DFT results

formula, space group, system, method, remark, result
Mo5PdRh4, No. 123, -, r2SCAN, -, bulk modulus K 279 GPa
Na4P2Ra, No. 166, "-3% [1-100] uniaxial strain, lateral dimensions fixed", PET-MAD-S 1.6+D3(BJ) (machine-learned potential), -, lowest zone-center optical phonon frequency (negative if imaginary) 43.39 cm^-1
Hf2O5S2Y2, No. 139, conduction-band electrons, r²SCAN+SOC, -, peak τ-scaled power factor σS²/τ at 300 K 5.0 ×10¹⁰ W/(m K² s); peak τ-scaled power factor σS²/τ at 600 K 15 ×10¹⁰ W/(m K² s); peak τ-scaled power factor σS²/τ at 900 K 27 ×10¹⁰ W/(m K² s)
Li8TaNb7O24, R3, holes, HSE06+SOC, -, S at carrier concentration 1e+18 cm⁻³ and T = 900 K 897 μV K⁻¹; S at carrier concentration 1e+19 cm⁻³ and T = 900 K 699 μV K⁻¹; S at carrier concentration 1e+20 cm⁻³ and T = 900 K 501 μV K⁻¹; S at carrier concentration 1e+21 cm⁻³ and T = 900 K 307 μV K⁻¹
Co5NiTe8, No. 216, -, r²SCAN+SOC, -, local orbital moment on Ni for spin quantisation along the a axis 0.014 μ_B
LaScO3/KTa0.75Nb0.25O3 heterostructure grown on LaScO3(001), -, -, a dielectric-dependent hybrid+SOC, this method failed a lab check: barrier for electrons, CBM of KTa0.75Nb0.25O3 relative to LaScO3 -2.692 eV
BaCoO3, No. 63, -, r²SCAN+U, -, electron effective mass along c 0.70 m0; electron effective mass along a 6.1 m0; effective mass of electrons along the crystallographic b axis 16 m0
GaLaOSe2, No. 29, -, r2SCAN, -, La-projected mean phonon frequency 125 cm^-1; Ga-projected mean phonon frequency 177 cm^-1; O-projected mean phonon frequency 343 cm^-1; Se-projected mean phonon frequency 145 cm^-1
NbRuPd, Cmcm, -, r2SCAN, -, "optical dielectric constant (real part, 633 nm) 13; absorptive part ε2 of the complex permittivity for 633 nm light 39"
AuTa4, No. 87, -, r2SCAN, without LO-TO splitting, top zone-centre optical mode 184 cm^-1
Co3CuHf8, No. 21, -, r2SCAN, -, average Hf Bader charge 0.89 e; average Co Bader charge -1.83 e; average Cu Bader charge -1.61 e
KO4ScSi, No. 159, -, r2SCAN, -, formation energy from the elements -3.10 eV/atom
Co2La5Zn2, No. 64, -, r2SCAN, -, La 5d orbital occupancy per atom 2.5; mean energy of the filled lanthanum 5d states measured from the Fermi level -1.52 eV; La 4f orbital occupancy per atom 0.2; mean energy of the filled lanthanum 4f states measured from the Fermi level -1.13 eV; Co 3d orbital occupancy per atom 7.9; mean energy of the filled cobalt 3d states measured from the Fermi level -1.42 eV
wurtzite CdO, P63mc, started as wurtzite, LDA, -, G_VRH 15.17 GPa; Hill Young's modulus EH 43.57 GPa; stiffness matrix element C11 152.5 GPa; stiffness matrix element C12 121.9 GPa; stiffness matrix element C13 104.5 GPa; stiffness matrix element C33 107.6 GPa
CaO6Ru2Sr, No. 26, -, r2SCAN, -, volume per atom 11.8 Å³ per atom
C2N4SrZn, No. 63, holes in the valence band, HSE06+SOC, -, S at carrier concentration 1e+18 cm⁻³ and T = 900 K 740 μV K⁻¹; S at carrier concentration 1e+19 cm⁻³ and T = 900 K 542 μV K⁻¹; S at carrier concentration 1e+20 cm⁻³ and T = 900 K 345 μV K⁻¹; S at carrier concentration 1e+21 cm⁻³ and T = 900 K 161 μV K⁻¹
As2CaCdK2, No. 115, -, r²SCAN+rVV10, -, As 4p orbital occupancy per atom 4.8; normalized first moment of the occupied As 4p projected density of states about the VBM -0.92 eV
Hg2IrK2O6, No. 12, -, r2SCAN, -, E_hull 36 meV/atom; atomisation energy per atom 3.37 eV/atom; calculated density 6.07 g/cc; E_form (SOC) -0.941 eV/atom
GaRh2Se4, No. 227, -, r2SCAN, -, reflectivity for light of wavelength 450 nm 45 %; reflectivity for light of wavelength 550 nm 42 %; reflectivity for light of wavelength 633 nm 39 %; reflectivity for light of wavelength 650 nm 40 %
AgCl6HRb2, No. 14, -, r²SCAN+rVV10, -, average Rb Bader charge 0.88 e; average Ag Bader charge 0.89 e; average H Bader charge 0.42 e; average Cl Bader charge -0.51 e
GeSe3Tl2, No. 2, -, r²SCAN+rVV10, -, mass-specific isochoric heat capacity at 298 K 0.201 J g⁻¹ K⁻¹
KNpS3Zn, No. 63, -, r²SCAN+rVV10, -, electric field gradient Vzz at K -0.22 ×10²¹ V/m²; quadrupole asymmetry parameter for potassium 0.75; K quadrupolar coupling constant CQ (absolute value) 0.323 MHz; highest-frequency K NQR line 0.176 MHz; electric field gradient Vzz at Zn -4.88 ×10²¹ V/m²; quadrupole asymmetry parameter for zinc 0.25
C18H16B2F8N4, No. 2, -, r²SCAN+SOC, -, spin splitting of the valence band 0.00 meV; k-linear spin-splitting coefficient of the valence band 0.00 eV Å; spin splitting ΔCB 0.00 meV; spin-splitting parameter α of the conduction band 0.00 eV Å
HRb2SbSn, No. 11, -, r²SCAN+rVV10, -, me* (DOS) 0.43 m0; effective density of states in the conduction band at 300 K 7e+18 cm⁻³; energy separation to the next conduction band 0.42 eV; effective hole mass 0.57 m0; hole DOS effective mass 0.75 m0; valence-band effective DOS at 300 K 1.6e+19 cm⁻³
AuKPRb, No. 11, -, r²SCAN+SOC, -, spin splitting of the valence band 0.00 meV; k-linear spin-splitting coefficient of the valence band 0.00 eV Å; spin splitting ΔCB 0.00 meV; spin-splitting parameter α of the conduction band 0.00 eV Å
AgCr8Cu3Se16, No. 160, -, r2SCAN, -, average Bader volume of Ag 21.4 Å3; average Bader volume of Cu 15.0 Å3; average Bader volume of Cr 10.6 Å3; average Bader volume of Se 26.2 Å3
C7H6O2S5, No. 4, -, r²SCAN+rVV10, -, S 3p orbital occupancy per atom 3.9; normalized first moment of the occupied S 3p projected density of states about the VBM -3.49 eV
C6H4ClNO2, P1, at 3 GPa, HSE06+D3(BJ), -, lowest zone-center optical phonon frequency (negative if imaginary) 79.57 cm^-1
B2Hf2MgRu5, No. 127, -, r2SCAN, -, electronic density of states at the Fermi level N(EF) 0.79 per eV per atom
a-Hf0.71Ti0.29O2, -, -, r²SCAN with HSE06's shift, a learned potential made the glass, calculated Tauc gap 4.299 eV; n(633 nm) 2.182
C12H22BN, No. 4, -, r²SCAN+rVV10, -, hole mass 12° off the c-axis 2.0 m0; hole effective mass at 12 degrees from the direction perpendicular to the bc plane 8.3 m0
Nb5Zr, No. 65, -, r2SCAN, "metallic, and in good metals electrons carry most of the heat", K/μ 6.17; longitudinal wave speed cL 4.74 km s⁻¹; shear sound velocity 1.73 km s⁻¹; average sound velocity 1.96 km s⁻¹; Debye temperature 220 K; minimum lattice contribution to the thermal conductivity 0.64 W/m·K